When rhombohedral LiTl₄Pa₃Se₈ in R3̄m is calculated with r²SCAN+rVV10, the states at Fermi level with spin-orbit coupling is 0.37 per eV per atom.
We ran r²SCAN+rVV10 on tetragonal Ca₂BiSb₂ in P4/mbm and found that its states at Fermi level with spin-orbit coupling is 0.54 per eV per atom.
When orthorhombic EuAl₃AmO₇ in Cmm2 is calculated with DFT-r2SCAN, the states at Fermi level with spin-orbit coupling is 0.90 per eV per atom.
We ran DFT-r2SCAN on hexagonal Ta₂Mn₃Si in P6₃/mmc and found that its states at Fermi level with spin-orbit coupling is 0.74 per eV per atom and its cohesive energy with spin-orbit coupling is 5.25 eV/atom.